Computed values

zinc-blende GaAs (F-43m) by DFT (r2SCAN) → unit cell volume 182.2 Å³, number of formula units Z 4, volume per atom 22.78 Å³
SrCCl (C2/m) by r2SCAN+rVV10 → unit cell volume 279.1 Å³, number of formula units Z 4
BaTiN2 (I-42d) by DFT (r2SCAN) → unit cell volume 272.6 Å³, number of atoms in the cell 16
La3Zn4Si2 (P-62m) by hybrid DFT (HSE06) → unit cell volume (9 atoms) 200.2 Å³
Y6RuIn3 (P21/m) by DFT (r2SCAN) → unit cell volume (Z = 2) 527.8 Å³
Sc2Ti2SiGe (Imma) by r2SCAN+SOC → unit cell volume 439.3 Å³, number of formula units Z 4
TaNbC2 (P-6m2) by DFT (r2SCAN) → unit cell volume 44.60 Å³, number of formula units Z 1
Ba2MgIrO6 (Fm-3m) by MACE-MPA-0 (machine-learned potential) (remark: not the ground state) → unit cell volume (40 atoms) 551.3 Å³
Y3BC3 (P4/mmm) by DFT (r2SCAN) → unit cell volume 107.0 Å³, number of formula units Z 1, volume per atom 15.28 Å³
ruthenium(IV) oxide (P42/mnm) by DFT (r2SCAN) → unit cell volume (6 atoms) 62.82 Å³, volume per atom 10.47 Å³
Nb2V4N3 (C2) by DFT-PBEsol → unit cell volume (18 atoms) 202.1 Å³
MgZnPb4Sn2Se4S4 (Pm) by DFT-PBEsol → unit cell volume (16 atoms) 392.2 Å³, volume per atom 24.51 Å³
rhodium aluminide (P4/mmm) by SOGGA → unit cell volume (Z = 1) 26.11 Å³
SiGe3O8 (C2) by SevenNet-l3i5 (machine-learned potential) → unit cell volume 374.5 Å³, number of atoms in the cell 24
GdGa15As16 (I-43m) by DFT (r2SCAN) → unit cell volume 1501 Å³, number of atoms in the cell 64
YSc2In2N5 (C2/m) by DFT-PBEsol → unit cell volume (40 atoms) 494.8 Å³, volume per atom 12.37 Å³
Zr3Fe5Co3Al (R3m) by DFT (r2SCAN) → unit cell volume (hexagonal axes, 36 atoms) 504.7 Å³
Zr3Zn2In (P4/mmm) by hybrid DFT (HSE06) → unit cell volume (6 atoms) 117.7 Å³, volume per atom 19.61 Å³
Al23B50 (P-1) by DFT (r2SCAN) → unit cell volume (73 atoms) 624.2 Å³
Ba3AlAs3 (Cmce) by r2SCAN+rVV10 → unit cell volume 1815 Å³, number of atoms in the cell 56
Be2Cd2SeTe3 (Amm2) by DFT (r2SCAN) → unit cell volume 431.2 Å³, number of atoms in the cell 16, volume per atom 26.95 Å³
Na2La2Si3O10 (I4/mmm) by DFT (r2SCAN) → unit cell volume (Z = 2) 365.4 Å³
TaMo2C (P63/mmc) by DFT (r2SCAN) → unit cell volume (8 atoms) 112.4 Å³
TiCu2 (Cmcm) by PET-OMat-S (machine-learned potential) → unit cell volume (Z = 4) 161.1 Å³, volume per atom 13.43 Å³